Computed values

We ran MACE-MPA-0 (machine-learned potential) on Al₃In₅Pt₆Si in R3 and found that its volume is 18.7 Å³ per atom.